1. Ba3Zn2In2Ge4 (P-3m1, trigonal): r2SCAN nearest neighbours (Zn–Ge) 2.60 Å, nearest neighbours (In–Ge) 2.72 Å, nearest neighbours (Ba–Ge) 3.35 Å